compound; space group; case; theory; remark; result
Ba2CmO4; #55; -; r2SCAN meta-GGA; -; "electron density of states mass 4.0 m_e; effective density of conduction states at 300 K 2e+20 per cm³; distance to the next conduction band of its spin 0.11 eV; hole mass 4.3 m_e; hole density of states mass 8.2 m_e; effective density of valence states at 300 K 5.9e+20 per cm³"
CaSnP4O12; #15; -; r2SCAN meta-GGA; has imaginary modes; "most imaginary phonon frequency -92 cm-1; highest phonon frequency 1341 cm-1; highest longitudinal phonon frequency at gamma 1336 cm-1"
tungsten (110) in contact with lithium chloride (001); -; -; r²SCAN+rVV10 with HSE06 band edges; -; electron barrier 3.60 eV
ordered Sc2Te2.5S0.5; #12; n-type conduction; r²SCAN+SOC; The undoped crystal's own electrons and holes change the coefficient by 10 μV/K or more up to 10²⁰ per cm³ at 300 K, up to 10²¹ at 600 K and up to 10²¹ at 900 K, and the second set's often at heavier doping and lower temperature too. Those values, of which some even have their sign reversed, hang on the overlap, and on giving electrons and holes the same relaxation time. r2SCAN can close a real gap; Seebeck coefficient at 900 K (doping 1e+21 per cm³) -39 μV/K
amorphous In-Al-Mg-O (cation ratio In:Al:Mg = 78:13:9); -; -; r²SCAN+rVV10; "a learned potential made the glass; this method failed its lab check; its conductivities tend to be low"; Allen-Feldman thermal conductivity (600 K) 0.858 W/(m K)
ZnBeTe2; #115; -; r²SCAN shifted to the HSE06 gap+SOC; -; "theoretical onset above band gap 0.63 eV; onset of direct absorption at 10 per μm 3.60 eV; direct absorption at 589 nm 0.00 per μm; efficiency of an ideal solar cell 0.5 μm thick by direct absorption 5.8 %"
C12H16ClN3O2S; #2; -; r²SCAN+rVV10; -; "quadrupole coupling size (Cl) 69.4 MHz; highest NQR line (Cl) 34.8 MHz"
ScHf2Co3; #164; -; r2SCAN meta-GGA; -; "sizes of spin moments (with spin-orbit coupling, Sc) 0.25 μB; sizes of spin moments (with spin-orbit coupling, Hf) 0.23 μB; sizes of spin moments (with spin-orbit coupling, Co) 1.29 μB; net spin moment (with spin-orbit coupling) 2.07 μB per formula unit"
TiW2Al2; #127; -; HSE06 hybrid DFT; -; lowest optical phonon at the zone centre (negative if imaginary) 76.40 cm⁻¹
Bi0.208Sb1.792S3; Pnma; random alloy; HSE06 hybrid DFT; -; theoretical band gap 1.9 eV
Sc2RuAl4Ge2; #139; Mössbauer hyperfine parameters of 99Ru; r2SCAN meta-GGA; -; "isomer shift against Ru metal (Ru) -0.10 mm/s; quadrupole coupling (Ru) 0.09 mm/s; field gradient Vzz (Ru) 1.18 ×10²¹ V/m²; field gradient's asymmetry (Ru) 0.00"
Y2Pt; #62; -; r2SCAN meta-GGA; -; "interband ε2 (0.5 eV) 64; interband ε2 (0.75 eV) 35; interband ε2 (1 eV) 19; interband ε2 (1.25 eV) 14; interband ε2 (1.5 eV) 17; interband ε2 (2 eV) 19"
I-42d silver indium sulfide (101) deposited on I-42d cadmium tin phosphide (101), lattice match 2; -; -; r²SCAN+rVV10 with HSE06 band edges; this method missed its lab check; "valence offset (film less substrate) -0.52 eV; conduction offset (film less substrate) -0.27 eV"
PrAgPb; #186; -; r2SCAN meta-GGA; -; formation energy -0.6 eV/atom
MgV2S3; R-3c; double counting: following, bands: pbesol, kelvin: 600; PBEsol+DMFT at 600 K; -; magnetic ions' share of the states at the poorer edge of the gap by DMFT, taken as 0 if there is no gap or a wide band sets it 83 %
AlNiPt2; #123; -; LAK; -; "density of states within about 0.4 eV of the Fermi level 0.447 states/eV per atom; spin polarisation near the Fermi level -51.55 %; largest spin moment on one atom 0.796 μB"